First-principles data

SrSb2Te4 [Pnma] was studied in PET-MAD, harmonic, at constant volume, on a structure that the potential relaxed and DFT didn't, where its harmonic vibrational heat capacity at T = 298 K using a machine-learning force field (MLFF) equals 172.2 J/(mol K).
Within PBEsol+DMFT, C15 TaCr2 (+0.75% biaxial strain in the (111) plane) is found to have a Sommerfeld parameter γ of 8.676 mJ/(mol K²).